HSE06 predicts that W3TiRh2 (space group Fmm2) has a unit-cell volume (24 atoms) of 373.0 Å³.
HSE06 gives orthorhombic Nb-Pd compound Nb4Pd (space group Fmmm, orthorhombic) a unit-cell volume (Z = 4) of 342.2 Å³.
PBEsol predicts that triclinic KSeO4 (space group P-1, triclinic) has a unit-cell volume (12 atoms) of 210.1 Å³.
PBEsol gives cubic barium copper arsenide (BaCuAs) (space group P2_13, cubic) a unit-cell volume of 290.0 Å³ and a number of formula units Z of 4.